Task: estimate the r2SCAN result for Ti4AsN2S (P-6m2).
Answer: cell volume V (Z = 1) 99.76 Å³

Task: estimate the rSCAN result for Ta4AlGe (I422).
Answer: cell volume V 202.4 Å³ and number of formula units Z 2

Task: estimate the r2SCAN result for Y2NiAl4Ge2 (I4/mmm).
Answer: cell volume V 329.6 Å³ and number of formula units Z 2

Task: estimate the MACE-MPA-0 (machine-learned potential) result for β-Sn (I41/amd).
Answer: cell volume V (4 atoms) 113.7 Å³

Q: What does r2SCAN give for Ni2SmBaO5 (P4/mmm)?
A: The cell volume V is 113.0 Å³ and the number of formula units Z is 1.

Task: estimate the rSCAN result for ZrHfN2 (P4/mmm).
Answer: cell volume V 46.92 Å³ and number of formula units Z 1

Q: What does r2SCAN+rVV10 give for BeCu2GeTe4 (I-4)?
A: The cell volume V (16 atoms) is 404.6 Å³.

Q: What does r2SCAN give for Zn4YCa (Immm)?
A: The cell volume V (Z = 2) is 246.4 Å³.

Q: What does PBE+D3(BJ) give for Bi2O2ClBr (P21/m)?
A: The cell volume V is 237.9 Å³ and the number of formula units Z is 2.

Q: What does vdW-DF3-opt2 give for Cu2ZnSiS2Se2 (C2)?
A: The cell volume V is 311.6 Å³ and the number of atoms in the cell is 16.

Q: What does r2SCAN+rVV10 give for MoTe (P63/m)?
A: The cell volume V is 326.2 Å³ and the number of atoms in the cell is 12.

Q: What does r2SCAN give for MoNiP2 (P63/mmc)?
A: The cell volume V (Z = 2) is 107.0 Å³ and the volume per atom is 13.38 Å³.

Task: estimate the PBE+D3(BJ) result for Sb4S3Te3 (C2/m).
Answer: cell volume V (20 atoms) 552.0 Å³

Task: estimate the PBEsol result for KSb2 (Fd-3m).
Answer: cell volume V (24 atoms) 754.6 Å³

Task: estimate the r2SCAN result for AlGa3Se6 (R3).
Answer: cell volume V (hexagonal axes) 638.6 Å³, number of formula units Z 3 and volume per atom 21.29 Å³

Q: What does HSEsol give for Mg3Ba2Si (R-3m)?
A: The cell volume V (hexagonal axes, Z = 3) is 515.7 Å³.

Q: What does r2SCAN give for AlMnSc2B2 (Cm)?
A: The cell volume V (36 atoms) is 525.6 Å³.

Q: What does r2SCAN give for PdCs2Sb2 (Cmcm)?
A: The cell volume V (Z = 4) is 801.1 Å³ and the volume per atom is 40.05 Å³.

Task: estimate the TM result for CuZn6 (Fm-3m).
Answer: cell volume V (Z = 4) 403.7 Å³

Q: What does PBEsol give for Zn2SSe (Cm)?
A: The cell volume V (16 atoms) is 332.1 Å³.

Q: What does r2SCAN+rVV10 give for SnDyO3Cl (C2/m)?
A: The cell volume V (Z = 4) is 381.6 Å³.

Q: What does PBEsol give for Cs2Rb2NCl (Pm)?
A: The cell volume V is 440.1 Å³ and the number of formula units Z is 2.

Task: estimate the PBEsol result for AgAsO3 (P-1).
Answer: cell volume V 120.8 Å³ and number of formula units Z 2

Task: estimate the r2SCAN+SOC result for ZnWTa2 (P4/mmm).
Answer: cell volume V (4 atoms) 65.54 Å³